First-principles data

Crystal & Method & Electron barrier [eV] \\
\hline
rhombohedral perovskite-type lanthanum aluminate (10−14) covered by silver (001) & r2SCAN+rVV10 with HSE06 band edges & 1.51 \\